DFT-LDA run on cubic BaIn₂Mg (space group Fm3̄m, No. 225) finished: unit cell volume = 441.2 Å³, number of formula units Z = 4, volume per atom = 27.58 Å³